Simulation summary

Task: estimate the DFT (r2SCAN) result for Mg<sub>2</sub>CoNiAs<sub>2</sub> in Ibam.
Answer: average Bader charge of Mg 1.62 e, average Bader charge of Co -0.16 e, average Bader charge of Ni -0.29 e and average Bader charge of As -1.40 e

Q: What does r2SCAN+rVV10 give for Ag<sub>6</sub>InCl<sub>12</sub> in R-3?
A: The electronic density of states at the Fermi level N(E<sub>F</sub>) is 0.30 per eV per atom.

Q: What does DFT (r2SCAN) give for KMgP in P4/nmm (for T = 600 K)?
A: The median speed of heat-carrying phonons along the highest-κ direction is 2.2 km s⁻¹ and the median relaxation time of heat-carrying phonons along the highest-κ direction is 2.9 ps.

Q: What does DFT (r2SCAN) give for the (211) surface of PdTl2 in I4/mcm?
A: The electron work function is 3.79 eV.

Q: What does DFT (r2SCAN) give for the (100) facet of CuGaSi<sub>2</sub>P<sub>4</sub> in I-4?
A: The surface energy σ is 1.22 J/m².

Q: What does the study of a defect (r2SCAN, against HSE06's band edges) give for a P substitutional on S in Nd<sub>3</sub>BeAlS<sub>7</sub> in P6<sub>3</sub>?
A: The defect formation energy at mid-gap under the most favorable growth conditions is 1.33 eV.

Task: estimate the DFT (r2SCAN) result for CaAg<sub>2</sub>InS<sub>4</sub> in I-42m.
Answer: main component V<sub>zz</sub> of the EFG tensor at Ag 13.1 ×10²¹ V/m², electric field gradient asymmetry η at the silver nucleus 0.00, main component V<sub>zz</sub> of the EFG tensor at Ca -2.28 ×10²¹ V/m², electric field gradient asymmetry η at the calcium nucleus 0.00, magnitude of C<sub>Q</sub>(Ca) 2.25 MHz and highest pure quadrupole resonance frequency of calcium 0.482 MHz

Task: estimate the DFT-PBEsol result for the (110) surface of HfRe in Pm-3m.
Answer: electron work function 4.59 eV

Q: What does r2SCAN+SOC give for p-type transport in AgScF<sub>4</sub> in P2<sub>1</sub>/c?
A: The thermopower at 600 K for a doping level of 1e+18 cm⁻³ is 763 μV K⁻¹, the thermopower at 600 K for a doping level of 1e+19 cm⁻³ is 565 μV K⁻¹, the thermopower at 600 K for a doping level of 1e+20 cm⁻³ is 368 μV K⁻¹ and the thermopower at 600 K for a doping level of 1e+21 cm⁻³ is 179 μV K⁻¹.

Task: estimate the DFT (r2SCAN) result for LaIr<sub>3</sub>Pd<sub>2</sub> in P6/mmm.
Answer: imaginary part of the interband dielectric function at 0.5 eV 82, imaginary part of the interband dielectric function at 0.75 eV 64, imaginary part of the interband dielectric function at 1 eV 44, imaginary part of the interband dielectric function at 1.25 eV 45, imaginary part of the interband dielectric function at 1.5 eV 41 and imaginary part of the interband dielectric function at 2 eV 26

Q: What does DFT (r2SCAN) give for LiCe<sub>3</sub>S<sub>6</sub> in Cmc2<sub>1</sub>?
A: The largest spin magnetic moment in an atom-centered sphere is 0.56 μ_B, the average spin splitting in the highest 1 eV of occupied states is 0.003 eV, the mean spin-splitting energy over the first 1 eV of the unoccupied bands is 0.003 eV and the stabilization energy of the best altermagnetic state over the best competing magnetic state is -0.1 meV per magnetic atom.

Q: What does DFT (r2SCAN) give for AlB2-type TaB<sub>2</sub> in P6/mmm ((10-10)-plane biaxial strain: +1.5%)?
A: The reflectivity R(λ = 589 nm) is 70.32 %, the RI at 589 nm is 2.076, the imaginary part of the refractive index at 589 nm is 4.303, the RI at 193 nm is 2.204 and the imaginary part of the refractive index at 193 nm is 2.024.

Q: What does r2SCAN+rVV10 shifted to the HSE06 gap give for CuGaSnSe<sub>4</sub> in I-4?
A: The n<sub>⊥c</sub> (λ = 589 nm) is 3.44 and the n (E ∥ c, λ = 589 nm) is 3.45.

Task: estimate the DFT-PBEsol result for Y<sub>2</sub>RuSi in Amm2.
Answer: lowest Γ-point phonon frequency excluding acoustic modes (imaginary reported as negative) 96.55 cm-1, EPC constant λ 0.389 and electron mean free path λ (300 K) 4.149 nm

Task: estimate the DD-RSH-CAM result for a Fe interstitial in rhombohedral BaTiO<sub>3</sub> (remark: further charges may be stable).
Answer: ε(+4/+3) − E<sub>v</sub> 0.95 eV, E<sub>c</sub> − ε(+4/+3) 4.27 eV, ε(+2/+1) − E<sub>v</sub> 3.66 eV and E<sub>c</sub> − ε(+2/+1) 1.56 eV

Q: What does hybrid DFT (HSE06) give for KLiZnSe<sub>2</sub> in I-4m2?
A: The calculated smallest direct gap is 2.92 eV and the calculated band gap with SOC is 2.79 eV.

Task: estimate the r2SCAN+rVV10 result for RbCeSnSe<sub>3</sub> in P2<sub>1</sub>/m.
Answer: shortest Sn–Se distance 2.64 angstrom, shortest Ce–Se distance 2.93 angstrom and shortest Rb–Se distance 3.43 angstrom

Q: What does DFT (r2SCAN) give for HgIn<sub>4</sub>SnS<sub>8</sub> in R3m?
A: The average Bader volume per Hg atom is 26.1 Å³, the average Bader volume per In atom is 16.9 Å³, the average Bader volume per Sn atom is 19.9 Å³ and the average Bader volume per S atom is 28.2 Å³.

Task: estimate the r2SCAN with HSE06 band edges result for a missing B atom in Ag<sub>2</sub>AlBS<sub>4</sub> in I-4 (under the most favorable growth conditions for the defect) (remark: further charges may be stable).
Answer: defect formation energy at the valence band maximum (q = +2) 1.98 eV, defect formation energy at the valence band maximum (q = +1) 1.71 eV, defect formation energy at the valence band maximum (q = 0) 3.25 eV, defect formation energy at the valence band maximum (q = -2) 4.89 eV and defect formation energy at the valence band maximum (q = -3) 6.67 eV

Q: What does hybrid DFT (HSE06) give for NiWSe<sub>4</sub> in P2/c (remark: doubtful: the reference from which the result counts may be unsound)?
A: The formation energy per atom is -0.15 eV atom⁻¹.

Task: estimate the r2SCAN+rVV10 result for Na<sub>3</sub>CePu<sub>2</sub>Se<sub>6</sub> in C2/m.
Answer: formation energy relative to the convex hull 0.0 meV atom⁻¹, cohesion energy 4.44 eV atom⁻¹, density 6.06 g/cm^3 and heat of formation with spin-orbit effects included -1.811 eV atom⁻¹

Task: estimate the DFT (r2SCAN) result for Mg<sub>3</sub>CdS<sub>4</sub> in P-43m (for T = 600 K).
Answer: phonon thermal conductivity 5.7 W m⁻¹ K⁻¹, isotopically pure lattice thermal conductivity 5.8 W m⁻¹ K⁻¹, lattice thermal conductivity κ<sub>L</sub> for 100 nm grains 3.6 W m⁻¹ K⁻¹, phononic thermal diffusivity 3.3 mm²/s, isochoric heat capacity Cv 1.72 MJ/(m³ K) and heat-capacity-weighted phonon–phonon linewidth in per cent of frequency 2.4

Q: What does GAM give for W<sub>3</sub>Ti in Pmm2?
A: The formation energy per atom is 0.15 eV atom⁻¹.

Q: What does DFT-PBEsol give for Sc4SbAs3 in Pm-3m (remark: doubtful: the k-mesh, or the interpolation on it, may be too coarse)?
A: The mean coefficient of linear thermal expansion at room temperature is 11.08 ppm/K and the average Grüneisen parameter at room temperature is 1.544.

Q: What does DFT (r2SCAN) give for Pd<sub>2</sub>NbAl in Fm-3m?
A: The formation energy per atom is -0.49 eV atom⁻¹.

Task: estimate the DFT (r2SCAN) result for Rh<sub>5</sub>Pt<sub>3</sub> in Cmmm.
Answer: electronic density of states at the Fermi level N(E<sub>F</sub>) 1.50 per eV per atom

Task: estimate the DFT-PBEsol result for RuAl7 in P2/m.
Answer: lowest Γ-point phonon frequency excluding acoustic modes (imaginary reported as negative) 106.2 cm-1

Q: What does DFT (r2SCAN) give for TlPt2Se3 in P-3m1?
A: The G-modulus is 19 GPa and the E is 47 GPa.

Task: estimate the HSE06+SOC result for p-type transport in Li<sub>2</sub>GeF<sub>6</sub> in P4<sub>2</sub>/mnm.
Answer: (S²σ/τ)_max at room temperature 6.2 ×10¹⁰ W/(m K² s), (S²σ/τ)_max at T = 600 K 14 ×10¹⁰ W/(m K² s) and (S²σ/τ)_max at T = 900 K 17 ×10¹⁰ W/(m K² s)

Task: estimate the r2SCAN+SOC result for p-type transport in Sr<sub>3</sub>Al<sub>2</sub>Sn<sub>2</sub> in Immm (remark: The undoped crystal's own electrons and holes change the coefficient by 10 μV/K or more up to 10²¹ per cm³ at 300 K, up to 10²¹ at 600 K and up to 10²¹ at 900 K, and the second set's often at heavier doping and lower temperature too. Those values, of which some even have their sign reversed, hang on the overlap, and on giving electrons and holes the same relaxation time. r2SCAN can close a real gap. HSE06 gives these bands no gap).
Answer: thermopower at 600 K for a doping level of 1e+18 cm⁻³ -6 μV K⁻¹, thermopower at 600 K for a doping level of 1e+19 cm⁻³ -6 μV K⁻¹, thermopower at 600 K for a doping level of 1e+20 cm⁻³ -6 μV K⁻¹ and thermopower at 600 K for a doping level of 1e+21 cm⁻³ -11 μV K⁻¹

Q: What does DFT-PBEsol give for cubic spinel CdIn<sub>2</sub>O<sub>4</sub> ((111)-plane biaxial strain: +1.2%)?
A: The ΔE vs. the undeformed cell is 2.824 meV atom⁻¹ and the average in-plane stress (tensile positive) is 2.692 GPa.

Task: estimate the DFT (r2SCAN) result for CaZnO<sub>2</sub> in Pnma.
Answer: root-mean-square displacement of Ca along one axis at 0 K 0.046 angstrom, root-mean-square displacement of Zn along one axis at 0 K 0.043 angstrom and root-mean-square displacement of O along one axis at 0 K 0.057 angstrom